Computed values

Na2TlAsO4 (I-42m) / HSE06 / E_f -1.54 eV per atom
hexagonal Ge3O9RbTa (No. 188) / HSE06 / computed direct gap E_g^dir 5.65 eV / computed band-gap energy (incl. SOC) 5.53 eV / computed min. direct gap (incl. SOC) 5.64 eV
CuPN2 (I-42d), +1.2% biaxial strain in the (001) plane / PBEsol / average volume per atom 9.7 Å³/atom
Sc2GaGe2 (Immm) / r2SCAN / minimum Ge–Ge interatomic distance 2.49 Å / d_NN(Ga–Ge) 2.61 Å / d_NN(Sc–Ge) 2.86 Å
Mg5Te4S (I-4m2), holes / HSE06 with spin–orbit coupling / maximum power factor divided by relaxation time at 300 K 6.2 ×10¹⁰ W/(m K² s) / maximum power factor divided by relaxation time at 600 K 19 ×10¹⁰ W/(m K² s) / maximum power factor divided by relaxation time at 900 K 35 ×10¹⁰ W/(m K² s)
tetragonal AsMgPSi (No. 81), periodic 2/2 multilayer / HSE06 / reciprocal of the direction-averaged inverse hole effective mass 0.311 m_e
tetragonal TaO2(100) on top of tetragonal Cr5B3(112) / r²SCAN+rVV10 / work of separation 3.02 J/m^2 / minimum atom–atom distance between film and substrate 1.89 Å / Φ(TaO2) − Φ(Cr5B3) -0.643 eV
cubic CaLaMg2 (No. 225) / r2SCAN / computed bandgap energy 0.00 eV
ordered Hf0.5Zr0.5O2 (No. 7), W atom occupying a Hf lattice site, ordered alloy / r2SCAN (remark: some electrons of W_Hf(-3) may be the host's own) / metastable triple acceptor level (-2/-3) above E_v 4.12 eV
monoclinic CeO6Ti2 (No. 15) / r²SCAN with spin–orbit coupling / 900 K conductivity-to-relaxation-time ratio (undoped) 0.00041 ×10¹⁸ per Ω m s
C9H10N4O2S (P-1) / r²SCAN+rVV10 shifted to the HSE06 gap / refractive index n for 589 nm light polarised at 47° to the c axis 1.54 / refractive index at 589 nm in a direction 26° from the b axis 1.93 / n (λ = 589 nm, E at 42° to a) 2.10
rock-salt PbSe, interstitial H atom / r²SCAN+rVV10 with HSE06 band edges / transition level (+1/-1) above E_v 0.59 eV / transition level (+1/-1) below E_c 0.14 eV